HSE06 gives AgMn2SbTe4 [I-42m] (remark: not the ground state) a hole mass (harmonic mean over directions) of 0.728 m_e and a largest spin moment on one atom of 4.653 μB.

PBEsol+D3(BJ) gives KGaGeO4 [I-4] (remark: doubtful) a hole mass (harmonic mean over directions) of 3.528 m_e.

AM05 gives Sb6WO12 [R-3] a hole mass (harmonic mean over directions) of 1.178 m_e.

PBEsol gives CdBiS2I [C2/m] a hole mass (harmonic mean over directions) of 0.860 m_e, a shear modulus (Hill average) of 19.32 GPa, a Young's modulus (Hill average) of 50.10 GPa, a Poisson's ratio (Hill average) of 0.297 and a longitudinal speed of sound in a polycrystal of 3.199 km/s.

PBEsol predicts that ordered Ga0.5Al0.5Sb [I-42d] has a hole mass (harmonic mean over directions) of 0.105 m_e, a shear modulus (Hill average) of 30.15 GPa, a Young's modulus (Hill average) of 75.99 GPa, an elastic constant C11 of 81.01 GPa, an elastic constant C12 of 38.84 GPa and an elastic constant C13 of 38.78 GPa.

PBEsol predicts that Ba2TlNbO6 [I4/m] (remark: doubtful) has a hole mass (harmonic mean over directions) of 0.805 m_e.

rVV10 gives SnPtS2Se2 [Cm] (remark: doubtful: the gap is so narrow that the bands may be inverted) a hole mass (harmonic mean over directions) of 0.372 m_e.

AK13 gives C9H5N [P-1] (+1.5% (001) biaxial strain) a hole mass (harmonic mean over directions) of 4.919 m_e.

r²SCAN+rVV10 gives CsHg2InSe4 [I222] (remark: doubtful) a hole mass (harmonic mean over directions) of 1.246 m_e.

PBEsol+D3 gives ordered Rb0.5K0.25Na0.25AuSe0.5S0.5 [Imm2] a hole mass (harmonic mean over directions) of 0.768 m_e.

r2SCAN predicts that BaAs2Sb [C2/m] has a hole mass (harmonic mean over directions) of 0.876 m_e.

PBEsol gives SrZn2TeO6 [R-3] (remark: doubtful) a hole mass (harmonic mean over directions) of 2.109 m_e.